Calculated properties

With first-order quasi-harmonic phonons in HSE06 (with r2SCAN's k-mesh correction), we obtain for MgGeP2 in I-42d a volume at 300 K with vibrations by HSE06 of 22.18 Å³ per atom, a share of the positive part of the expansion at 300 K that modes with a negative Grüneisen parameter cancel, by HSE06 of 27 %, a thermal expansion along a at 300 K by HSE06 of 6.6 10⁻⁶/K, a thermal expansion along b at 300 K by HSE06 of 6.6 10⁻⁶/K, a thermal expansion along c at 300 K by HSE06 of -0.5 10⁻⁶/K and a lowest thermal expansion in any direction at 300 K by HSE06 of -0.5 10⁻⁶/K.